{"compound": "TaMoB2", "space_group": "Amm2", "method": "the Boltzmann equation for a metal (r2SCAN, scaled by Ziman's formula, with PBEsol's spin-orbit correction)", "phonon-limited resistivity at 77 K from the Ziman formula (r2SCAN, including any spin-orbit correction) [μΩ-cm]": 1.45}